Formula  Space group  Method  Result
In₂MgLa₂  C2/m  r2SCAN meta-GGA  volume of the conventional unit cell (20 atoms) 607.2 Å³; volume per atom 30.36 Å³
willemite-II Si₃N₄  -  DFT (PBEsol)  unit cell volume 269.3 Å³; number of atoms in the cell 28
AlPt₇Ge₂  I4/mmm  BEEF-vdW  volume of the unit cell (Z = 2) 330.1 Å³; volume per atom 16.50 Å³
MnLa₂CaO₆  R3̄  r²SCAN+rVV10  unit cell volume (hexagonal axes) 386.0 Å³; number of formula units Z 3; volume per atom 12.87 Å³